Simulation summary

Within LDA, WMoO6 (Imma) is found to have a cell volume of 436.0 Å³ and a number of atoms in the cell of 32.
Within HSE06, KInO2 (No. 160) is found to have a unit cell volume (hexagonal axes) of 175.8 Å³, a number of formula units Z of 3 and a volume per atom of 14.65 Å³.
Within MACE-MPA-0 (machine-learned potential), GaN (P42/mnm) is found to have a cell volume (8 atoms) of 97.14 Å³ and a volume per atom of 12.14 Å³.
Pm2YSi2 (No. 127) was studied in r2SCAN, where its unit cell volume (Z = 2) equals 252.3 Å³.
Within r2SCAN, Ba3Ca4 (No. 139) is found to have a unit cell volume (Z = 2) of 730.4 Å³ and a volume per atom of 52.17 Å³.
Ca3EuO4 (No. 123) was studied in r2SCAN, where its cell volume equals 115.6 Å³, its number of atoms in the cell equals 8 and its volume per atom equals 14.45 Å³.
Within r2SCAN, SrCuAg (I-4m2) is found to have a cell volume (12 atoms) of 296.3 Å³.
TiTaNbCo9 (No. 99) was studied in SevenNet-0 (machine-learned potential), where its cell volume V (Z = 1) equals 143.3 Å³.
Ti10Mn8FeRu (No. 139) was studied in MACE-MPA-0 (machine-learned potential), where its unit-cell volume equals 534.2 Å³, its number of formula units Z equals 2 and its volume per atom equals 13.36 Å³.
Within PBEsol, Sr3HfZr2O9 (No. 65) is found to have a unit-cell volume (30 atoms) of 419.9 Å³ and a volume per atom of 14.00 Å³.
Within PBE, TaWMo2Si8 (I-4m2) is found to have a cell volume of 333.5 Å³, a number of atoms in the cell of 24 and a volume per atom of 13.90 Å³.
TlFeMoF6 (I-4m2) was studied in r2SCAN+U, where its volume of the unit cell (Z = 2) equals 286.7 Å³ and its volume per atom equals 15.93 Å³.
Sn3SiO8 (No. 10) was studied in MACE-MPA-0+D3(BJ) (machine-learned potential), where its cell volume equals 134.4 Å³, its number of formula units Z equals 1 and its volume per atom equals 11.20 Å³.
Within PBEsol, CaSnS2 (No. 123) is found to have a conventional cell volume of 92.52 Å³, a number of atoms in the cell of 4 and a volume per atom of 23.13 Å³.
Within MACE-MPA-0 (machine-learned potential), Hf2ZrGeO8 (Pmm2) is found to have a volume of the unit cell of 134.5 Å³, a number of atoms in the cell of 12 and a volume per atom of 11.21 Å³.
C12H11Cl2HgNO3 (No. 2) was studied in r2SCAN+rVV10, where its conventional cell volume equals 638.4 Å³ and its number of formula units Z equals 2.
Within r2SCAN, K3Mg2HgF9 (No. 164) is found to have a unit cell volume of 214.5 Å³, a number of formula units Z of 1 and a volume per atom of 14.30 Å³.
ZnMg3SeTeS2 (Pmm2) was studied in PBEsol, where its unit-cell volume (8 atoms) equals 198.3 Å³.
Within LDA, MgPdSn (F-43m) is found to have a unit-cell volume of 239.2 Å³, a number of atoms in the cell of 12 and a volume per atom of 19.93 Å³.
Within PET-OMat-S (machine-learned potential), Co6Ga4SnGe3 (No. 5) is found to have a cell volume of 389.9 Å³ and a number of formula units Z of 2.
Within r2SCAN, CaZnPtGe2 (No. 119) is found to have a cell volume V of 185.7 Å³ and a number of atoms in the cell of 10.
Cu4AgAl5 (P4/mmm) was studied in PBEsol, where its conventional cell volume equals 136.7 Å³, its number of atoms in the cell equals 10 and its volume per atom equals 13.67 Å³.
Within MS1, TiSi5C6 (R3) is found to have a cell volume V (hexagonal axes, Z = 3) of 390.8 Å³ and a volume per atom of 10.86 Å³.
In4Se3S (No. 156) was studied in PBE+D3(BJ), where its unit cell volume (8 atoms) equals 229.6 Å³.
YBO2S (No. 36) was studied in PBEsol, where its cell volume V equals 362.8 Å³ and its number of formula units Z equals 4.
Si3Ge2C3 (No. 42) was studied in PET-OMAD-S (machine-learned potential), where its cell volume V equals 421.0 Å³ and its number of atoms in the cell equals 32.
Ta3Ag (No. 223) was studied in vdW-DF-cx, where its unit cell volume (8 atoms) equals 140.2 Å³.
Within r2SCANh, Bi3ScSi6O18 (P3) is found to have a volume of the conventional unit cell (28 atoms) of 373.8 Å³.
CoSnPb (No. 46) was studied in r2SCAN, where its volume of the conventional unit cell equals 232.1 Å³, its number of formula units Z equals 4 and its volume per atom equals 19.34 Å³.
Within PET-OMat-S (machine-learned potential), Sc2FeRu3C2P2 (No. 8) is found to have a unit-cell volume of 267.9 Å³ and a number of atoms in the cell of 20.
NiTa (P4/nmm) was studied in PBEsol, where its unit cell volume equals 56.28 Å³ and its number of atoms in the cell equals 4.
Within MACE-MPA-0 (machine-learned potential), PdIn2 (No. 139) is found to have a unit cell volume of 123.3 Å³ and a number of atoms in the cell of 6.